Computed values

Compound & Symmetry & Functional & Remark & Result \\
\hline
orthorhombic VAg$_{3}$Se$_{4}$ & Imm2, No. 44 & SevenNet-l3i5 (machine-learned potential) & doubtful: it relaxed to a cell whose proportions differ from the given one's by over 8% & maximum phonon frequency at Γ (simulation cell) 307.0 cm^-1; energy relative to the ordered P$\bar{4}$3m structure 110.5 meV per atom \\
Bi2Se2BrCl & Pm & rVV10 & - & maximum phonon frequency at Γ (simulation cell) 174.6 cm^-1 \\